Task: estimate the r2SCAN result for CsBa₂Al₂F₁₁ (space group I4/mmm).
Answer: principal EFG component Vzz at the Cs site -2.88 ×10²¹ V/m², EFG asymmetry (Cs) 0.00, absolute value of eQV_zz/h at the cesium nucleus 0.239 MHz, highest NQR transition frequency for Cs 0.051 MHz, principal EFG component Vzz at the Ba site -0.81 ×10²¹ V/m² and EFG asymmetry (Ba) 0.00

Q: What does r2SCAN give for NbGa (space group Cmcm)?
A: The principal EFG component Vzz at the Nb site is 2.46 ×10²¹ V/m², the EFG asymmetry (Nb) is 0.09, the absolute value of eQV_zz/h at the niobium nucleus is 19.0 MHz, the highest NQR transition frequency for Nb is 3.17 MHz, the principal EFG component Vzz at the Ga site is -0.67 ×10²¹ V/m² and the EFG asymmetry (Ga) is 0.50.

Q: What does r2SCAN give for La₂Au₃Ge (space group Fmmm)?
A: The principal EFG component Vzz at the Ge site is -2.59 ×10²¹ V/m², the absolute value of eQV_zz/h at the germanium nucleus is 12.3 MHz and the highest NQR transition frequency for Ge is 2.04 MHz.

Q: What does r²SCAN+rVV10 give for Ba4BiSbO (space group I4mm)?
A: The principal EFG component Vzz at the Bi site is -7.75 ×10²¹ V/m², the EFG asymmetry (Bi) is 0.00, the absolute value of eQV_zz/h at the bismuth nucleus is 79.1 MHz, the highest NQR transition frequency for Bi is 13.2 MHz, the principal EFG component Vzz at the Sb site is -2.72 ×10²¹ V/m² and the EFG asymmetry (Sb) is 0.00.

Task: estimate the r2SCAN result for WNi₁₂Sn₃ (space group P4/mmm).
Answer: principal EFG component Vzz at the W site 7.64 ×10²¹ V/m² and EFG asymmetry (W) 0.00

Task: estimate the r2SCAN result for V₆NiIr₅ (space group P2/m).
Answer: principal EFG component Vzz at the Ni site 1.31 ×10²¹ V/m², EFG asymmetry (Ni) 0.52, absolute value of eQV_zz/h at the nickel nucleus 5.14 MHz and highest NQR transition frequency for Ni 2.69 MHz

Q: What does r2SCAN give for Hf₈MnPd₃ (space group P4/mmm)?
A: The principal EFG component Vzz at the Mn site is -1.24 ×10²¹ V/m², the EFG asymmetry (Mn) is 0.00, the absolute value of eQV_zz/h at the manganese nucleus is 9.90 MHz and the highest NQR transition frequency for Mn is 2.97 MHz.

Q: What does r2SCAN give for TaNb₆Al (space group Pm3̄)?
A: The principal EFG component Vzz at the Ta site is 0.00 ×10²¹ V/m², the principal EFG component Vzz at the Nb site is 13.6 ×10²¹ V/m², the EFG asymmetry (Nb) is 0.50, the absolute value of eQV_zz/h at the niobium nucleus is 105 MHz, the highest NQR transition frequency for Nb is 17.2 MHz and the principal EFG component Vzz at the Al site is 0.00 ×10²¹ V/m².

Task: estimate the r2SCAN result for Mg₂FeIr₅Si₂ (space group P4/mbm).
Answer: principal EFG component Vzz at the Si site -1.88 ×10²¹ V/m²

Task: estimate the r²SCAN+U result for K2Cu(SO4)2·6H2O (space group P21/c).
Answer: principal EFG component Vzz at the K site 0.73 ×10²¹ V/m², EFG asymmetry (K) 0.86, absolute value of eQV_zz/h at the potassium nucleus 1.07 MHz, highest NQR transition frequency for K 0.598 MHz, principal EFG component Vzz at the Cu site -20.7 ×10²¹ V/m² and EFG asymmetry (Cu) 0.93

Q: What does r2SCAN give for AlMo₄Te₄Se₄ (space group F4̄3m)?
A: The principal EFG component Vzz at the Al site is 0.23 ×10²¹ V/m², the EFG asymmetry (Al) is 0.31, the absolute value of eQV_zz/h at the aluminum nucleus is 0.812 MHz, the highest NQR transition frequency for Al is 0.239 MHz, the principal EFG component Vzz at the Mo site is -2.64 ×10²¹ V/m² and the EFG asymmetry (Mo) is 0.61.

Task: estimate the r2SCAN result for Sr₄MgRh₃O₁₂ (space group Im3̄m).
Answer: principal EFG component Vzz at the Sr site -1.40 ×10²¹ V/m², EFG asymmetry (Sr) 0.00, absolute value of eQV_zz/h at the strontium nucleus 10.3 MHz, highest NQR transition frequency for Sr 1.72 MHz, principal EFG component Vzz at the Mg site 0.00 ×10²¹ V/m² and principal EFG component Vzz at the Rh site -2.18 ×10²¹ V/m²